Simulation summary

monoclinic Au3Ag2MgSr (No. 5), in the CaMgAg2Au3 lattice | HSE12s | DOS within ~0.2 eV of EF: 0.323 states/eV per atom